{"formula": "VO(OH)", "sg": "Cmc21", "xc": "DFT-PBE", "unit cell volume [Å³]": 140.8, "number of formula units Z": 4}
{"formula": "CsAlSe2O8", "sg": "P-3, #147", "xc": "DFT-r2SCAN", "unit cell volume [Å³]": 191.6, "number of atoms in the cell": 12}
{"formula": "Fe3Co", "sg": "Pm-3m", "xc": "MACE-MPA-0 (machine-learned potential)", "unit cell volume [Å³]": 47.06, "number of atoms in the cell": 4, "volume per atom [Å³]": 11.77}
{"formula": "Mn2As2O7", "sg": "C2/m", "xc": "DFT (LDA)", "remark": "not the ground state", "unit cell volume (Z = 2) [Å³]": 265.4}